With hybrid DFT (HSE06), we obtain for C7H10FO7PS (space group P-1, no. 2) a computed bandgap of 5.4 eV. With DFT (r2SCAN), we obtain for Sc3Ni7B2 (space group P63/mmc, no. 194) a Fermi-level density of states of 0.48 per eV per atom. With rVV10, we obtain for MgSnO3 (space group P21/m, no. 11) (under biaxial strain of +3% in the (001) plane, other dimensions fixed) a frequency of the lowest Γ-point optical mode (negative values denote imaginary frequencies) of 72.19 cm⁻¹. With r2SCAN+rVV10, we obtain for cubic ZnTe(100) on tetragonal MgSiAs2(101) a separation work of 0.94 J m-2, a minimum distance across the interface d_min of 2.38 Å and an interface dipole of -0.14 eV. Calculations on V2SiO4 (space group Pmma, no. 51) with DFT (r2SCAN) yield a V/N of 10 A^3/atom. Calculations on Ta on Si's site in amorphous Si3N4 (mean over sites) with hybrid DFT (HSE06) (remark: this method missed its lab check in oxides; a learned potential made the glass) yield a vertical charge transition level above the VBM, charge +1 to 0 of 3.29 eV, an E_CBM − ε_vert(+1→0) of 0.92 eV, a vertical charge transition level above the VBM, charge 0 to +1 of 1.43 eV, an E_CBM − ε_vert(0→+1) of 2.78 eV, a vertical charge transition level above the VBM, charge -1 to 0 of 1.32 eV and an E_CBM − ε_vert(-1→0) of 2.90 eV. Calculations on YMgRhPt (space group F-43m, no. 216) with DFT (r2SCAN) yield a V/N of 18 A^3/atom. Calculations on YCrB4 (space group Pbam, no. 55) with DFT (r2SCAN) yield a Fermi-level density of states of 0.039 per eV per atom. With r2SCAN with HSE06 band edges, we obtain for a Sn atom occupying a Sb lattice site (Sn(Sb)) in CaAgSb (space group Pnma, no. 62) (in the growth regime where the defect forms most readily) a formation energy at the VBM for charge state 0 of 0.11 eV and a formation energy at the VBM for charge state -1 of 0.11 eV. Calculations on Ni7Fe2Si3O16 (space group R3m) with DFT (r2SCAN) yield a V/N of 10 A^3/atom. With r2SCAN + SOC, we obtain for electrons in Cu2MgSiSe4 (space group I-42m, no. 121) a Seebeck coefficient at 600 K and a carrier concentration of 1e+18 cm⁻³ of -358 μV/K, a Seebeck coefficient at 600 K and a carrier concentration of 1e+19 cm⁻³ of -175 μV/K and a Seebeck coefficient at 600 K and a carrier concentration of 1e+20 cm⁻³ of -68 μV/K. With DFT (r2SCAN), we obtain for LiGaAs2O7 (space group C2, no. 5) an electron Fröhlich coupling constant of 3.00, a polaron binding energy E_pol (electron) of 139 meV, an electron effective mass including polaronic renormalisation of 0.73 mₑ, a dimensionless Fröhlich hole–phonon coupling constant of 10.5 and a mean polar LO phonon energy of 44 meV.